Computed values

Within PET-OMat-S (machine-learned potential), Ca$_3$La$_3$Sn$_2$ in Pmmm is found to have a cell volume (8 atoms) of 259.3 Å³ and a volume per atom of 32.41 Å³.

Na$_2$MoF$_6$ in P4$_2$/mnm was studied in r2SCAN+U, where its cell volume (18 atoms) equals 253.4 Å³ and its volume per atom equals 14.08 Å³.

La$_3$Ni$_2$N$_3$SbP in Cmcm was studied in HSE03, where its cell volume equals 675.5 Å³, its number of atoms in the cell equals 40 and its volume per atom equals 16.89 Å³.

Ga$_2$Ge$_7$ in R$\bar{3}$m was studied in GGA-PBEsol, where its cell volume (hexagonal axes, Z = 6) equals 1215 Å³.

C$_3$H$_{12}$GaN in R3m was studied in r2SCAN+D3(BJ), where its cell volume (hexagonal axes) equals 458.7 Å³ and its number of atoms in the cell equals 51.

Within vdW-DF3-opt2, Sr$_5$CaGeO$_8$ in Immm is found to have a cell volume (30 atoms) of 488.7 Å³ and a volume per atom of 16.29 Å³.

Ba$_8$InSn$_2$ in Immm was studied in r²SCAN, where its cell volume equals 976.1 Å³ and its number of atoms in the cell equals 22.

Within GGA-PBEsol, W is found to have a cell volume of 31.41 Å³ and a number of atoms in the cell of 2.

Within PET-OMAD-S (machine-learned potential), K2SCl4I2 in I4/m is found to have a cell volume of 530.1 Å³, a number of atoms in the cell of 18 and a volume per atom of 29.45 Å³.

vacancy-ordered double perovskite Rb$_2$SnCl$_6$ was studied in r²SCAN, where its cell volume (Z = 4) equals 1055 Å³ and its volume per atom equals 29.29 Å³.

Ga$_3$PSe$_3$ in Cm was studied in HSE, where its cell volume equals 330.5 Å³ and its number of atoms in the cell equals 14.

AcRu$_2$B$_2$ in I4/mmm was studied in r²SCAN, where its cell volume equals 169.5 Å³, its number of formula units Z equals 2 and its volume per atom equals 16.95 Å³.